C2NbTa (#6) was studied in r²SCAN, where its cell volume V equals 145.0 Å³ and its number of formula units Z equals 3.
CaRbSe4U2 (#166) was studied in GGA-PBE, where its unit cell volume (hexagonal axes, Z = 3) equals 671.5 Å³.
Within r²SCAN, CdMg6S8Zn (#123) is found to have a volume of the unit cell of 285.6 Å³ and a number of atoms in the cell of 16.
Within r²SCAN, AsClHgZn (#33) is found to have a cell volume of 461.9 Å³ and a number of formula units Z of 4.
Within SevenNet-0 (machine-learned potential), LiBiO3 (R-3c) is found to have a unit cell volume (hexagonal axes) of 380.5 Å³ and a number of atoms in the cell of 30.
Within r2SCAN+rVV10, B2 YIn (Pm-3m) is found to have a unit cell volume (2 atoms) of 52.26 Å³.
N3RhSr3 (#176) was studied in r²SCAN, where its unit cell volume equals 270.2 Å³ and its number of formula units Z equals 2.
InGa3Al2P6 (Cm) was studied in r²SCAN, where its volume of the conventional unit cell equals 509.2 Å³, its number of formula units Z equals 2 and its volume per atom equals 21.22 Å³.
Within PBEsol, at 300 K with vibrations, on the crystal relaxed again in that, 3C-CSi (#216) is found to have a volume of the unit cell (8 atoms) of 83.44 Å³.
Within PET-OMat-S (machine-learned potential), Co2Si2Y (#139) is found to have a unit cell volume of 146.4 Å³, a number of formula units Z of 2 and a volume per atom of 14.64 Å³.
Within PET-OMat-S (machine-learned potential), Zr2RhHg (P4/mmm) is found to have a unit-cell volume of 78.80 Å³, a number of formula units Z of 1 and a volume per atom of 19.70 Å³.
SeTeZn2 (#156) was studied in PBE+D3, where its cell volume V equals 105.7 Å³ and its number of formula units Z equals 1.